First-principles data

r2SCAN with the gap of HSE06, with independent particles predicts that chalcopyrite copper gallium ditelluride has a film extinction coefficient at 532 nm of 1.31 and a thin-film refractive index (n) at λ = 532 nm of 4.22.